Calculations on monoclinic Au$_2$Cu$_2$PtPd$_2$ (#12) with DFT (r2SCAN) yield an imaginary part of the interband dielectric function at 0.5 eV of 104, an imaginary part of the interband dielectric function at 0.75 eV of 57, an imaginary part of the interband dielectric function at 1 eV of 54, an imaginary part of the interband dielectric function at 1.25 eV of 42, an imaginary part of the interband dielectric function at 1.5 eV of 29 and an imaginary part of the interband dielectric function at 2 eV of 18.
Calculations on orthorhombic Bi$_4$In$_4$Ba$_3$ (#71) with r2SCAN+rVV10 yield a G-modulus of 12 GPa and a modulus of elasticity of 31 GPa.
Calculations on the cubic Sc$_4$C$_3$(100)/tetragonal Zr$_3$GeO$_8$(001) interface with r2SCAN+rVV10 yield a d$_{min}$ (film–substrate) of 1.99 Å.
Calculations on the orthorhombic SrZrO$_3$(010)/cubic CdSe(110) interface with r2SCAN+rVV10 yield a work of separation (WoS) of 0.60 J/m^2, a d$_{min}$ (film–substrate) of 2.22 Å and an interface dipole of -1.31 eV.
Calculations on Pd-doped Cu with DFT (r2SCAN) yield a composition dependence of the stacking fault energy ∂γ$_{SFE}$/∂c of 0.920 mJ/m² per at.%, a γ$_{SF}$ of the pure metal of 51.1 mJ/m² and a solute misfit volume of 4.03 Å³.
With hybrid DFT (HSE06), we obtain for oxygen at the nitrogen position (next to 3 Ga and 3 In) in trigonal GaInScN$_3$ (#164) (substitution level 1/24) a calculated maximum gap around the Fermi energy of 2.341 eV and a calculated E$_{LUMO}$ − E$_{HOMO}$ of 0.000 eV.
Calculations on rhombohedral Dy$_3$TbLi$_4$Te$_8$ (#166) with r2SCAN+rVV10 yield an electron effective mass of 0.40 m_e.
With DFT (r2SCAN), we obtain for Gd7O12 (R-3) (at 300 K) a 50% thermal conductivity accumulation frequency of 50 cm-1 and a 90% thermal conductivity accumulation frequency of 120 cm-1.
With r2SCAN+SOC, we obtain for electrons in HoNiBi (F-43m) (remark: The undoped crystal's own electrons and holes change the coefficient by 10 μV/K or more up to 10¹⁸ per cm³ at 300 K, up to 10²⁰ at 600 K and up to 10²⁰ at 900 K, and the second set's often at heavier doping and lower temperature too. Those values hang on the gap, and on giving electrons and holes the same relaxation time. In the DFT code and without spin-orbit coupling, HSE06 gives these bands a gap of 0.30 eV) a maximum PF/τ at room temperature of 23 ×10¹⁰ W/(m K² s), a maximum PF/τ at 600 K of 57 ×10¹⁰ W/(m K² s) and a maximum PF/τ at 900 K of 95 ×10¹⁰ W/(m K² s).
With DFT (r2SCAN), we obtain for monoclinic ordered Mg$_{0.5}$Hg$_{0.5}$S (#8) (calculated at 300 K) a percentage ratio of third-order to harmonic forces under classical thermal sampling of 26, a percent of heat-carrying phonon scattering due to four-phonon processes of 26 and a wave-like tunneling share of κ$_L$ in percent of 8.
With DFT (PBEsol), we obtain for thortveitite-type indium pyrosilicate a total (electronic + ionic) dielectric constant of 9.5.
With r2SCAN+rVV10, we obtain for monoclinic AlLiP$_2$S$_6$ (#15) (calculated at 300 K) a κ$_{lat}$ (a axis) of 5.5 W/(m·K), a b-axis lattice thermal conductivity of 5.6 W/(m·K) and a lattice thermal conductivity along the c axis of 1.4 W/(m·K).